[r2SCAN+rVV10] Cu(110)/Sr2Ta2O7(010) stack: shortest interatomic distance across the interface = 2.08 Å, dipole potential step across the interface = 1.27 eV
[r2SCAN+rVV10] I4/mmm ZrH2(101) on Ia-3 Lu2O3(110): shortest interatomic distance across the interface = 2.12 Å, dipole potential step across the interface = 1.70 eV
[r2SCAN+rVV10] Nb4AlC3(0001)/GeSe(100) stack: shortest interatomic distance across the interface = 2.62 Å, dipole potential step across the interface = 0.74 eV
[r2SCAN+rVV10] SiO2(101) [P41212]/SnO2(101) stack, fit 3: shortest interatomic distance across the interface = 1.65 Å